Calculated properties

## trigonal SrMnSeO6 (P312)
GGA-PBEsol results
Voigt-Reuss-Hill Poisson ratio ν_VRH: 0.293
polycrystalline longitudinal elastic wave velocity vl: 6.369 km s⁻¹
S-wave velocity of the polycrystalline material: 3.445 km s⁻¹
elastic Debye temperature θD: 493.1 K

## orthorhombic LaYRhPd (Amm2)
GGA-PBEsol results
Voigt-Reuss-Hill Poisson ratio ν_VRH: 0.367
polycrystalline longitudinal elastic wave velocity vl: 3.894 km s⁻¹
S-wave velocity of the polycrystalline material: 1.787 km s⁻¹
elastic Debye temperature θD: 213.4 K

## cubic ordered Rb0.75K0.25H (Pm-3m)
GGA-PBEsol results
Voigt-Reuss-Hill Poisson ratio ν_VRH: 0.205
polycrystalline longitudinal elastic wave velocity vl: 3.211 km s⁻¹
S-wave velocity of the polycrystalline material: 1.957 km s⁻¹
elastic Debye temperature θD: 219.7 K

## orthorhombic Ti2RuAl (Immm)
GGA-PBEsol results
Voigt-Reuss-Hill Poisson ratio ν_VRH: 0.298
polycrystalline longitudinal elastic wave velocity vl: 6.418 km s⁻¹
S-wave velocity of the polycrystalline material: 3.442 km s⁻¹
elastic Debye temperature θD: 464.9 K

## cubic ordered Hf0.25Ti0.75C (Pm-3m)
GGA-PBEsol results
Voigt-Reuss-Hill Poisson ratio ν_VRH: 0.210
polycrystalline longitudinal elastic wave velocity vl: 8.323 km s⁻¹
S-wave velocity of the polycrystalline material: 5.044 km s⁻¹
elastic Debye temperature θD: 756.9 K

## cubic HfIr7 (Fm-3m)
GGA-PBEsol results
Voigt-Reuss-Hill Poisson ratio ν_VRH: 0.253
polycrystalline longitudinal elastic wave velocity vl: 5.324 km s⁻¹
S-wave velocity of the polycrystalline material: 3.063 km s⁻¹
elastic Debye temperature θD: 414.9 K

## Ba2ZrTaO6 (Fm-3m)
r²SCAN results
Voigt-Reuss-Hill Poisson ratio ν_VRH: 0.273
polycrystalline longitudinal elastic wave velocity vl: 6.372 km s⁻¹
S-wave velocity of the polycrystalline material: 3.563 km s⁻¹
elastic Debye temperature θD: 486.7 K

## cubic Sc6Al2N (Fm-3m)
r²SCAN results
Voigt-Reuss-Hill Poisson ratio ν_VRH: 0.224
polycrystalline longitudinal elastic wave velocity vl: 7.001 km s⁻¹
S-wave velocity of the polycrystalline material: 4.177 km s⁻¹
elastic Debye temperature θD: 512.6 K